DFT results

Calculations on LiYMgB2N4 (P2/m) with DFT (r2SCAN) yield a D_calc of 2.89 g/cm3, a formation energy with respect to competing phases of 46 meV atom⁻¹ and a cohesive energy (E_coh) of 5.62 eV atom⁻¹. Calculations on C4H6O2 (P21/c) (pressurized to 3 GPa) with GW (G0W0@PBE) yield a calculated electronic band gap of 8.18 eV. With r2SCAN+U, we obtain for ZnCoPuO6 (P-31c) a me* of 7.50 m₀. With DFT (r2SCAN), we obtain for Y6AuSe3S2 (C2/m) an Y 4d contribution to N(EF) in states per eV per Y atom of 0.53, an Au 5d contribution to N(EF) in states per eV per Au atom of 0.053, a Se 4p contribution to N(EF) in states per eV per Se atom of 0.080 and a S 3p contribution to N(EF) in states per eV per S atom of 0.049. With DFT (r2SCAN), we obtain for Er3Os (Pnma) (remark: 4f levels left out) a calculated band gap including spin-orbit coupling of 0.00 eV. With r2SCAN with HSE06 band edges, we obtain for copper on the bismuth site in Bi2CuSbO6 (P21/c) (at the defect's most favorable μ limit) (remark: further charges may be stable) a formation energy (charge 0, Fermi level at VBM) of 1.06 eV, a formation energy (charge -1, Fermi level at VBM) of 1.71 eV, a formation energy (charge -2, Fermi level at VBM) of 3.20 eV and a formation energy (charge -4, Fermi level at VBM) of 7.42 eV. With DFT (r2SCAN), we obtain for La2AsTe (R3m) an average volume per atom of 32.2 Å3/atom. With r2SCAN + SOC, we obtain for chalcopyrite AgGaS2 (I-42d) a thermoelectric power of the undoped crystal at 900 K of -689 μV/K. Calculations on monoclinic GeP (C2/m) (at 300 K) with r2SCAN+rVV10 yield a v_median of heat carriers along the axis of largest κ of 2.2 km/s and a median relaxation time of heat-carrying phonons along the highest-κ direction of 35 ps. Calculations on Be2Cd2SeTe3 (Fmm2) with DFT (r2SCAN) yield a lowest zone-center optical phonon frequency (negative if imaginary) of 63.54 cm⁻¹, a Tr(κL)/3 at 300 K of 6.766 W m-1 K-1 and a Tr(κL)/3 at 300 K with zero isotopic mass variance of 6.973 W m-1 K-1. Calculations on Zr2Te5 (P21/m) with r2SCAN+rVV10 yield an average volume per atom of 30.8 Å3/atom. With r2SCAN+D3(BJ)-ATM, we obtain for Sr2ScSbO6 (R-3) a static dielectric constant ε0 of 20.5. In the lab, Sr2ScSbO6 (tetragonal) shows a static permittivity of 12.5 (at 1 MHz). With r2SCAN+rVV10, we obtain for CuMn2Te4 (Fd-3m) a shear modulus μ of 18.8 GPa, an E of 50.8 GPa, a Poisson ratio of 0.35, a D_calc of 6.40 g/cm3, a bulk modulus of 57.9 GPa and an elastic anisotropy index Aᵁ of 0.12. Calculations on Mo2Co3Ir3 (Pm) with DFT (r2SCAN) yield a shortest Mo–Ir distance of 2.57 angstrom, a dNN(Co–Co) of 2.58 angstrom and a shortest Co–Ir distance of 2.58 angstrom. With r2SCAN+U, we obtain for LiNi3AlO5 (C2/m) a ΔEf of -1.93 eV atom⁻¹. With r2SCAN+rVV10, we obtain for C2H9AgN2O2 (P21/c) an energy separation between the two highest valence bands of 0.00 eV. With DFT (r2SCAN), we obtain for Sr4Pt2Au (R-3m) a worst-axis resistivity scaling figure of merit ρ0 × λ of 25.4 ×10⁻¹⁶ Ω m². Calculations on Y4FeRuCo2 (Pm) (+0.75% isotropic strain within the (010) plane) with DFT (r2SCAN) yield a density of states within about 0.2 eV of the Fermi energy of 0.796 states/eV per atom, a spin polarization near EF of -39.82 % and a maximum atom-resolved spin moment of 2.196 μB. With PET-MAD-S 1.6 (machine-learned potential), we obtain for Y5ScZn6 (Immm) a bulk modulus B0 of 64 GPa. Calculations on Hf3N4 (Fd-3m) with DFT (r2SCAN) yield a Vzz at the N nucleus of -0.094 ×10²¹ V/m², a (Vxx − Vyy)/Vzz at the N site of 0.00, a N quadrupolar coupling constant CQ (absolute value) of 0.047 MHz and a highest pure quadrupole resonance frequency of nitrogen of 0.035 MHz. With DFT (r2SCAN), we obtain for La2PtGe (P21/m) a shear modulus μ of 27 GPa and an E of 72 GPa. Calculations on distorted perovskite SrHfS3 with r2SCAN + SOC yield an intrinsic conductivity per unit relaxation time (σ/τ) at T = 900 K of 0.00020 ×10¹⁸ per Ω m s. With r2SCAN with HSE06 band edges, we obtain for a hafnium vacancy in Hf2RhIrAs2 (Pm) (Wyckoff 1a (0, 0, 0), at the chemical potential limit that most favors the defect) a formation energy (charge +1, Fermi level at VBM) of 2.15 eV, a formation energy (charge 0, Fermi level at VBM) of 2.48 eV, a formation energy (charge -1, Fermi level at VBM) of 2.95 eV, a formation energy (charge -2, Fermi level at VBM) of 3.58 eV, a formation energy (charge -3, Fermi level at VBM) of 4.37 eV and a formation energy (charge -4, Fermi level at VBM) of 5.22 eV. With DFT-PBEsol, we obtain for the (21-30) surface of Nd3Tb3CrBiTe (P-6) an E_surf of 0.92 J m⁻².